Calculated properties

Q: What does PET-OMat-S (machine-learned potential) give for cubic InCu₄Y (space group #216)?
A: The conventional cell volume (24 atoms) is 379.2 Å³.

Task: estimate the AM05 result for tetragonal In₄NiIr (space group #123).
Answer: conventional cell volume 121.2 Å³, number of formula units Z 1 and volume per atom 20.19 Å³

Q: What does SevenNet-0 (machine-learned potential) give for cubic cesium cadmium chloride (space group #221)?
A: The conventional cell volume (5 atoms) is 152.4 Å³.

Task: estimate the DFT (PBEsol) result for Nb4TiMo3 (space group P4/mmm).
Answer: conventional cell volume (Z = 1) 131.5 Å³